Compound	Symmetry	Functional	Remark	Result
Co3In2S2	R-3m	PET-OMat-S (machine-learned potential)	-	unit cell volume (hexagonal axes) 333.5 Å³; number of formula units Z 3
ScHf3Te2	C2/m	r2SCAN+rVV10	-	conventional cell volume 588.0 Å³; number of formula units Z 4
monoclinic Mo2SSe3	C2/m	GFN1-xTB (tight binding)	doubtful: it relaxed to a cell whose proportions differ from the given one's by over 8%	unit-cell volume 472.3 Å³; number of formula units Z 4
Rb2AcYS4	P2/m	SevenNet-l3i5 (machine-learned potential)	-	volume of the unit cell (Z = 1) 244.6 Å³
AuSb2As	P4mm	DFT (r2SCAN)	-	unit cell volume (4 atoms) 94.92 Å³
Sn(PO4)(OH)	P-1	DFT (r2SCAN)	-	volume of the unit cell (Z = 2) 185.1 Å³
trigonal Nb2MoN3	P-3m1	PET-OMAD-S (machine-learned potential)	-	volume of the unit cell 61.83 Å³; number of atoms in the cell 6
orthorhombic LaCe2Fe3Ge9	Fmm2	DFT (PBEsol)	-	conventional cell volume (60 atoms) 1067 Å³
AlB2-type WB2	-	DFT (r2SCAN)	-	conventional cell volume 26.24 Å³; number of formula units Z 1
tetragonal RhSn2	I4/mcm	OFR2	-	conventional cell volume 233.2 Å³; number of atoms in the cell 12
CsSrCrF6	Imma	r2SCAN+U	-	unit-cell volume (36 atoms) 628.6 Å³
Mn2Pt3Cu	P4/mmm	HSEsol	-	conventional cell volume (Z = 1) 85.26 Å³; volume per atom 14.21 Å³
orthorhombic BaHo2ZnO5	Pnma	DFT (r2SCAN)	-	volume of the unit cell 490.0 Å³; number of atoms in the cell 36; volume per atom 13.61 Å³
monoclinic Ga2In8As3PSb6	Pm	DFT (r2SCAN)	-	unit-cell volume 619.7 Å³; number of formula units Z 1
SrCd2P2	P-3m1	r2SCAN-L	-	cell volume V 120.6 Å³; number of atoms in the cell 5
tetragonal LiCuSc2S4	I-42m	HSE12	-	volume of the unit cell (16 atoms) 350.9 Å³
monoclinic C9H15CoNO7P2	Cc	r2SCAN+rVV10	-	cell volume V 1247 Å³; number of formula units Z 4
perovskite CaHfS3	-	r2SCAN+rVV10	-	unit cell volume 432.0 Å³; number of atoms in the cell 20
Sr2Rh3Zn	R-3m	DFT (PBEsol)	-	volume of the unit cell (hexagonal axes) 334.1 Å³; number of atoms in the cell 18
Cu3AsS4	Pmn21	r2SCAN+rVV10	-	volume of the conventional unit cell 285.8 Å³; number of formula units Z 2
tetragonal Er2Ge2O7	P4_12_12	DFT (r2SCAN)	-	unit cell volume 561.4 Å³; number of atoms in the cell 44
cubic AuCu	Pm-3m	AM05	-	cell volume V 28.63 Å³; number of atoms in the cell 2; volume per atom 14.32 Å³
SrMg2Ni	Cmcm	DFT (r2SCAN)	-	unit cell volume (Z = 4) 387.7 Å³
tetragonal AsTe3	P4/mmm	DFT (PBEsol)	-	unit cell volume 113.2 Å³; number of formula units Z 1